Calculated properties

Experiment gives bulk CuWO4 (P-1) a band gap of 2.3 eV. Within DFT (PBEsol), the (001) facet of CuWO4 (copper tungstate) in P2_1/c, No. 14 (slab thickness = 5.3 Å) (remark: not the ground state) is found to have a calculated band gap of 0.4 eV.
Within DFT (r2SCAN), Y2FeC2 (yttrium iron carbide) in C2/m, No. 12 (ferromagnetic order) is found to have a calculated band gap of 0.0 eV.
Within hybrid DFT (HSE06), Li2TaNbRu2Si2 in P-4m2, No. 115 is found to have a calculated band gap of 0.9 eV.
Ba2ZnAsBi in P2_1/m, No. 11 (biaxial ε∥ = -3%, (010) plane) was studied in hybrid DFT (HSE06), where its calculated band gap equals 0.7 eV.
Sc3Pt2Mg in P4/mmm was studied in vdW-DF-C09, where its calculated band gap equals 0.0 eV.
Within mBEEF, Ta4Mo intermetallic in I4/m, No. 87 is found to have a calculated band gap of 0.0 eV.
Mg4S2SeTe in P4mm, No. 99 was studied in TASK, where its calculated band gap equals 3.0 eV.
RbMgMnCl6 in C2 was studied in hybrid DFT (HSE06), where its calculated band gap equals 1.9 eV.
Within PBEsol+DMFT, CrRu2In intermetallic in R-3m, No. 166 (remark: not the ground state) is found to have a calculated band gap of 0.0 eV.
Within hybrid DFT (HSE06), In3Al2AsSb4 in R3m (-2% biaxial strain in the (10-10) plane) is found to have a calculated band gap of 0.2 eV.
Within hybrid DFT (HSE06), Pd2Ni in C2/m is found to have a calculated band gap of 0.0 eV.
Within hybrid DFT (HSE06), Sc2InGaN4 (scandium indium gallium nitride) in Ima2, No. 46 (at 5 GPa) is found to have a calculated band gap of 3.1 eV.